Simulation summary

With r2SCAN with independent particles and r2SCANh's gap, where absorption reaches 1 per μm, we obtain for CuInTeS in I2<sub>1</sub>2<sub>1</sub>2<sub>1</sub> (gap: own, wavelength: 589, thickness: 500) a photon energy at which absorption reaches 1 per μm of 0.89 eV. With r2SCAN, we obtain for ordered Mg<sub>0.125</sub>Hg<sub>0.875</sub>S<sub>0.125</sub>Se<sub>0.875</sub> in P3m1 a volume of 29 Å³ per atom. With r2SCAN, we obtain for ZrCu<sub>2</sub>Al<sub>5</sub> in I4/mmm a resistivity times mean free path along worst axis of 31.8 ×10⁻¹⁶ Ω m². Calculations on K<sub>2</sub>SrCdI<sub>6</sub> in R3 with r2SCAN+rVV10 yield an electrons per atom (filled shells, K 3p) of 6.0, a band centre from the valence band top (filled shells, K 3p) of -12.52 eV, an electrons per atom (filled shells, Cd 4d) of 10, a band centre from the valence band top (filled shells, Cd 4d) of -7.53 eV, an electrons per atom (filled shells, I 5p) of 5.7 and a band centre from the valence band top (filled shells, I 5p) of -0.90 eV.